PBEsol, from the optical spectrum run on MgRhSi in Pnma, wavelength: 633, thickness: 10 finished: plasma frequency ω_p of the free electrons = 4.35 eV
r²SCAN, of the electrons alone run on ordered K₀.₅Li₁.₅Se in #164 finished: Δn = 0.043, refractive index (RI) = 2.004
r2SCAN run on Sr2ZrTeO6 in C2/m finished: cell volume per atom = 14.4 Å3/atom
PET-MAD-S 1.6 (machine-learned potential) run on AlB2-type ScB2 in P6/mmm, at 3 GPa finished: lowest zone-center optical phonon frequency (negative if imaginary) = 434.4 cm⁻¹
r2SCAN run on NbSe₂ in #227 finished: hyperbolic bandwidth = 0.00 eV, C* value in CIELAB colour space = 14, color coordinate L* = 55, CIE a* = 14, b* = 0.00, lowest of the three principal plasma energies = 3.24 eV
r²SCAN+rVV10 run on Cs₂Hg₂ZnPo₄ in #21 finished: magnetization M = 0.00 μ_B/atom
r2SCAN run on AuO in #14 finished: cell volume per atom = 14.8 Å3/atom
r2SCAN run on CaHBr in #129 finished: calculated density = 3.33 g/cm3, E_compound − E_competing phases = -39 meV atom⁻¹; vs measured: density = 3.41 g/cm³ (PbFCl type)
r²SCAN+rVV10 run on BaGaSi in #187 finished: calculated density = 4.93 g/cm3, E_compound − E_competing phases = -11 meV atom⁻¹, cohesion energy = 3.93 eV per atom, N(E_F) = 0.40 per eV per atom
r²SCAN+rVV10 run on K₆SiO₄Br₂ in #216 finished: cell volume per atom = 24.6 Å3/atom
PBE run on Li2CN2 in I4/mmm, +2% uniaxial strain along [001], other dimensions held finished: calculated band gap E_g = 3.74 eV
r2SCAN run on β-Li₃TaO₄ in #15 finished: E_ST (electron) = 1.01 eV, self-trapped electron level depth = 2.45 eV, Ta-site electron polaron level below the conduction band edge = 2.45 eV
PBE run on UPt₄Hg in #216 finished: calculated density = 18.29 g/cm3, E_compound − E_competing phases = 10 meV atom⁻¹, cohesion energy = 5.30 eV per atom, N(E_F) = 1.27 per eV per atom
r2SCAN run on PdIn₃ in #63 finished: calculated density = 8.63 g/cm3, E_compound − E_competing phases = 47 meV atom⁻¹, cohesion energy = 3.16 eV per atom, N(E_F) = 0.29 per eV per atom
PBEsol run on W2IrCu in Pmm2 finished: lowest zone-center optical phonon frequency (negative if imaginary) = 85.94 cm⁻¹
r²SCAN+rVV10 run on Na₂Al₂O(BO₃)₂ in #147 finished: calculated density = 2.21 g/cm3, cohesion energy = 5.99 eV per atom; vs measured: Na2Al2O(BO3)2 (trigonal, P-31c): density = 2.532 g/cm³ (powder, calculated from X-ray cell, X-ray Rietveld refinement)
LDA run on PbBrI in R3m, sheet, 1 layer finished: cleaving energy = 0.20 J/m²
MS2 run on Ga₃AlP₂As₂ in #160, neutral P vacancy (V_P) (site 2 of 2), 32-atom cell, μ_i = μ_i(pure element) (remark: doubtful: it includes the strain energy of another functional's geometry) finished: energy of formation = 3.53 eV
r2SCAN run on ScRh₄PtP in #123 finished: calculated density = 11.03 g/cm3, E_compound − E_competing phases = 58 meV atom⁻¹, cohesion energy = 5.76 eV per atom, N(E_F) = 0.73 per eV per atom
PBEsol run on rock-salt HfN finished: dimensionless electron–phonon coupling λ_el-ph = 0.724, mean free path of electrons at 300 K = 6.032 nm
r²SCAN+D4 run on GeH₂Br₂ in #1 finished: calculated density = 3.17 g/cm3, E_compound − E_competing phases = 39 meV atom⁻¹
r2SCAN run on V₃W₁₅P₂ in #119, non-spin-polarized finished: E_form = -0.17 eV per atom
PBE run on KF in Fm-3m finished: calculated band gap E_g = 5.94 eV; vs measured: band gap = 10.9 eV (rocksalt, 80 K, direct, Γ15(3/2)-Γ1 interband threshold, optical absorption)
PBE+D3 run on ordered GaSe₀.₂₅S₀.₇₅ in #156, +0.8% equibiaxial strain in (0001) finished: average electron effective mass = 0.17 m0
r2SCAN run on RbVB2O6 in Pmn21 finished: E_form = -2.54 eV per atom
r2SCAN run on NiAgSb₂ in #164 finished: calculated density = 8.27 g/cm3, cohesion energy = 3.26 eV per atom, N(E_F) = 0.325 per eV per atom
HSE06 run on Li₂CuNbS₄ in #111 finished: calculated smallest direct band-gap energy E_g,dir = 3.37 eV
PBE run on YNi₄As₂ in #136 finished: calculated density = 7.90 g/cm3, cohesion energy = 4.79 eV per atom, N(E_F) = 0.77 per eV per atom
r2SCAN run on K3MoO3(PO4) in C2/m finished: ω_max(Γ) without LO-TO splitting = 1142 cm⁻¹, dS/dΩ of the strongest Raman line within 120–400 cm⁻¹ = 23.6 10⁻⁹ per cm and steradian, Raman efficiency summed over all non-longitudinal modes between 120 and 400 cm⁻¹ = 138.2 10⁻⁹ per cm and steradian, fraction of the full spectrum's integrated Raman intensity due to the strongest line from 120 to 400 cm⁻¹ = 6 %
r2SCAN run on Rb₂NaIrO₆ in #225 finished: calculated density = 5.34 g/cm3, cohesion energy = 3.80 eV per atom
RPBE run on B3 BeTe, +3.6% equibiaxial strain in (110) finished: calculated band gap E_g = 2.70 eV; vs measured: unstrained BeTe (F-43m): band gap = 2.8 eV (indirect)
r²SCAN+U run on Ac₂MnPdO₆ in #148 finished: calculated density = 9.04 g/cm3